First-principles data

[r²SCAN] lithium zinc antimonide LiZnSb [F-43m]: unit cell volume = 244.2 Å³, number of atoms in the cell = 12
[MACE-MPA-0 (machine-learned potential)] Sn3SiGe2O12 [P2]: unit cell volume (18 atoms) = 309.2 Å³
[PBEsol] PbSnCd2P3As [P1]: volume of the unit cell = 212.1 Å³, number of formula units Z = 1, volume per atom = 26.52 Å³
[LDA] Zn2Ca2S3Se [P3m1]: cell volume V = 193.1 Å³, number of atoms in the cell = 8, volume per atom = 24.13 Å³
[MACE-MPA-0 (machine-learned potential)] rock-salt CaO [Fm-3m]: unit cell volume = 112.8 Å³, number of formula units Z = 4, volume per atom = 14.10 Å³
[PBEsol] SnGe2C3 [Imm2]: cell volume V (12 atoms) = 157.6 Å³
[LDA] Ba2ZrPbO6 [P4/mmm]: unit-cell volume = 146.0 Å³, number of formula units Z = 1
[r2SCAN+rVV10] vanadium gallium silicide V2GaSi [P6_3/mmc]: unit cell volume (Z = 2) = 118.8 Å³
[MACE-MPA-0 (machine-learned potential)] niobium titanium oxide NbTiO4 [P4/mmm]: cell volume V = 61.21 Å³, number of atoms in the cell = 6
[r²SCAN] NiRhZnGa intermetallic [F-43m]: unit cell volume (Z = 4) = 202.2 Å³, volume per atom = 12.64 Å³
[r²SCAN] Rb3Lu2As3O12 [C2/c]: unit cell volume = 1337 Å³, number of atoms in the cell = 80
[PET-OMat-S (machine-learned potential)] MnPd2Ga [Fm-3m]: unit cell volume (Z = 4) = 238.0 Å³
[r²SCAN] iron cobalt germanide Fe3Co4Ge [Im-3m]: cell volume (Z = 2) = 185.1 Å³, volume per atom = 11.57 Å³
[r²SCAN] pyrite-type RuS2: unit cell volume (Z = 4) = 178.7 Å³
[PBE] IrBe2 intermetallic [Pnma]: volume of the unit cell (Z = 4) = 121.1 Å³
[SevenNet-l3i5 (machine-learned potential)] Ga2MgTe3Se [P1]: unit-cell volume (Z = 1) = 222.9 Å³